DFT results

Calculations on BaSeS2 (P-421m, tetragonal) with r2SCAN+rVV10 yield a vibrational free energy (50 K) of 30 meV/atom, a vibrational free energy (100 K) of 25 meV/atom, a vibrational free energy (200 K) of 4 meV/atom, a vibrational free energy (298 K) of -29 meV/atom, a vibrational free energy (600 K) of -170 meV/atom and a vibrational free energy (1000 K) of -417 meV/atom. With r2SCAN+rVV10, we obtain for BaSrMnTe3 (Pnma) a distance to the next valence band of its spin of 0.00 eV. With r2SCAN+rVV10, we obtain for Cu3WTe4 (P-43m, cubic) a states at the Fermi level of 0.54 per eV per atom. Calculations on MoCrCoIr (Pmmm) with r2SCAN yield a quadrupole coupling size (Cr) of 3.54 MHz, a highest NQR line (Cr) of 1.79 MHz, a field gradient Vzz (Co) of -2.11 ×10²¹ V/m², a field gradient's asymmetry (Co) of 0.96, a quadrupole coupling size (Co) of 21.4 MHz and a highest NQR line (Co) of 4.13 MHz. With r2SCAN, we obtain for ordered FrBa0.5Sr0.5F3 (Fm-3m, cubic) (+2% (111) biaxial strain) a lowest optical phonon at the zone centre (negative if imaginary) of -62.08 cm⁻¹. Calculations on Fm-3m VH2(110) on Ia-3d Y3Al5O12(110) with r2SCAN+rVV10 yield a shortest distance across of 1.75 Å. Calculations on Mn3GeN (I4/mcm, tetragonal) with r2SCAN yield a volume of 12.5 Å³/atom. With r2SCAN, we obtain for CaGeSe2 (Fd-3m, cubic) an onset of strong absorption (10 per μm) of 2.557 eV, a reflectance at 589 nm of 34.55 %, a refractive index at 589 nm of 3.850, an extinction coefficient at 589 nm of 0.065, a refractive index at 193 nm of 0.508 and an extinction coefficient at 193 nm of 2.275.